Calculated properties

r²SCAN predicts that RbLi4Ag3F12 (Im-3) has a 450 nm reflectance of 13 %, a 550 nm reflectance of 11 %, a 633 nm reflectance of 11 % and a 650 nm reflectance of 11 %.

r²SCAN + SOC gives electron carriers in Pt$_2$NiGe (Fmmm) (remark: The undoped crystal's own electrons and holes change the coefficient by 10 μV/K or more up to 10²¹ per cm³ at 300 K, up to 10²¹ at 600 K and up to 10²¹ at 900 K, and the second set's often at heavier doping and lower temperature too. Those values, of which some even have their sign reversed, hang on the overlap, and on giving electrons and holes the same relaxation time. HSE06 gives these bands no gap) a Seebeck coefficient at 300 K and a carrier concentration of 1e+18 cm⁻³ of 24 uV/K, a Seebeck coefficient at 300 K and a carrier concentration of 1e+19 cm⁻³ of 23 uV/K, a Seebeck coefficient at 300 K and a carrier concentration of 1e+20 cm⁻³ of 18 uV/K and a Seebeck coefficient at 300 K and a carrier concentration of 1e+21 cm⁻³ of -21 uV/K.

r²SCAN predicts that YbSiF$_7$ (P2$_1$) has a Si-site V$_{zz}$ of 0.59 ×10²¹ V/m² and a Si-site field-gradient asymmetry parameter of 0.78.

r²SCAN gives Sr$_6$Ag$_5$ (Immm) an avg. Bader vol. (Sr) of 23.7 Å3 and an avg. Bader vol. (Ag) of 42.7 Å3.

r²SCAN+rVV10 predicts that CrO$_3$ (P2$_1$/c) has a ΔE(VB1–VB2) of 0.00 eV.

r²SCAN + SOC predicts that electron carriers in Cu$_3$PSe$_4$ (Pmn2$_1$) (remark: The undoped crystal's own electrons and holes change the coefficient by 10 μV/K or more up to 10¹⁸ per cm³ at 600 K and up to 10¹⁹ at 900 K, and the second set's often at heavier doping and lower temperature too. Those values hang on the gap, and on giving electrons and holes the same relaxation time. r2SCAN usually makes a gap too narrow. HSE06 gives these bands a gap of 1.02 eV) has a Seebeck coefficient at 300 K and a carrier concentration of 1e+18 cm⁻³ of -244 uV/K, a Seebeck coefficient at 300 K and a carrier concentration of 1e+19 cm⁻³ of -151 uV/K, a Seebeck coefficient at 300 K and a carrier concentration of 1e+20 cm⁻³ of -98 uV/K and a Seebeck coefficient at 300 K and a carrier concentration of 1e+21 cm⁻³ of -50 uV/K.

HSEsol predicts that the (110) surface of ThSe (Pm-3m) (15.3 Å film) has a work function Φ of 2.24 eV.

HSE predicts that the neutral Hg$_{\mathrm{S}}$ defect (next to 1 Cd and 3 Hg) in CdHg$_2$S$_3$ (Cm) (30-atom supercell) has a calculated largest gap near E$_F$ of 1.476 eV.

MACE-MPA-0 (machine-learned potential) predicts that Cs$_2$GaScO$_4$ (P2/m) has a G$_H$ of 32.92 GPa, an E$_{Hill}$ of 88.38 GPa, a Poisson's ratio (Hill) of 0.342, a speed of sound (longitudinal, polycrystalline) of 4.887 km s⁻¹, an aggregate shear-wave velocity V$_S$ of 2.392 km s⁻¹ and a Debye temperature (elastic) of 317.2 K.

r²SCAN+rVV10 gives C$_8$H$_8$N$_2$OS (P-1) a formation energy relative to the convex hull of 188 meV atom⁻¹, an E$_{coh}$ per atom of 4.93 eV per atom and a ρ of 1.60 g/cm3.

GGA-PBEsol gives Li$_3$AcAs$_2$ (P-3m1) (remark: without LO-TO splitting) a highest phonon wavenumber at q = 0 (without LO–TO splitting) of 399 1/cm.

r²SCAN+rVV10 gives bcc Na(110) on tetragonal Co$_2$B(101) a work of separation per unit area of 1.55 J m-2, a minimum distance across the interface d$_{min}$ of 2.59 Å and a contact potential difference (CPD) of -1.53 eV.

r²SCAN predicts that amorphous B0.6Zn0.4O1.3 on 4H-SiC (remark: a learned potential made the glass) has an insulator mass density ρ of 3.175 g/cm3 and a gate dielectric optical permittivity ε$_{opt}$ of 2.604.

r²SCAN shifted to the HSE06 gap + SOC gives NaTlB$_2$Cl$_8$ (R-3) a long-wavelength refractive index of 1.79, an electronic dielectric constant of 3.20, a real refractive index (589 nm) of 1.82, a long-wavelength refractive-index anisotropy of 0.008, an optical birefringence at 589 nm of 0.009 and a V-number of 39.

r²SCAN predicts that the YbSn$_3$ (110) surface (Pm-3m) (terminated by half a layer of YbSn over 2 Sn) has a surface relaxation Δz of the outer Yb atoms (relative to the slab center, outward positive) of -0.34 Å and a surface relaxation Δz of the outer Sn atoms (relative to the slab center, outward positive) of -0.25 Å.

r²SCAN + SOC gives Pt3Bi2Se2 (I213) (remark: The undoped crystal's own electrons and holes change the coefficient by 10 μV/K or more up to 10²¹ per cm³ at 300 K, up to 10²¹ at 600 K and up to 10²¹ at 900 K, and the second set's often at heavier doping and lower temperature too. Those values, of which some even have their sign reversed, hang on the overlap, and on giving electrons and holes the same relaxation time. r2SCAN can close a real gap. HSE06 gives these bands no gap) a Seebeck coefficient at zero doping and 300 K with 1/τ(E) ∝ DOS(E) of 0 uV/K, a Seebeck coefficient at zero doping and 600 K with 1/τ(E) ∝ DOS(E) of -4 uV/K and a Seebeck coefficient at zero doping and 900 K with 1/τ(E) ∝ DOS(E) of -11 uV/K.